Calculated properties

Task: estimate the r2SCAN+U with independent particles and HSE06's gap, where absorption reaches 1 per μm result for perovskite RbMnF3 (Pm-3m) (geometry optimized at the r²SCAN+U level) (remark: by direct transitions alone, 1.35 eV above the indirect gap).
Answer: calculated Eg^opt 6.84 eV

Task: estimate the r²SCAN result for WCr2 (Fd-3m).
Answer: mass per unit volume 12.35 g/cc, ΔE vs. competing phases 268 meV/atom, cohesive energy per atom 4.71 eV/atom and DOS at the Fermi level 1.34 per eV per atom

Task: estimate the r²SCAN result for Hf3Be2Ge2 (Immm).
Answer: bulk modulus B 145 GPa

Q: What does GGA-PBEsol give for KLuO2 (P63/mmc)?
A: The cell volume per atom is 15 Å^3/atom.

Task: estimate the r²SCAN result for a (100)-oriented Ta2AlO6 surface (P4_2/mnm) (9.3 Å thick).
Answer: surface ionization potential 5.0 eV

Task: estimate the HSE06+D3(BJ) result for C2H3N (P2_1/c) (external pressure of 1.5 GPa).
Answer: conduction-band effective mass 1.73 m_e

Q: What does r²SCAN give for ZrTa2B4 (Immm)?
A: The electron occupation of the 4d subshell per zirconium atom is 3.0, the band center ε_4d − EF of occupied Zr states is -3.98 eV, the electron occupation of the 5d subshell per tantalum atom is 3.9, the band center ε_5d − EF of occupied Ta states is -3.40 eV, the electron occupation of the 2p subshell per boron atom is 2.5 and the band center ε_2p − EF of occupied B states is -4.84 eV.

Task: estimate the r²SCAN result for Fe2Ge3 (P-4c2).
Answer: in-plane (ab) hole effective mass 1.2 m_e and mh* along c 2.9 m_e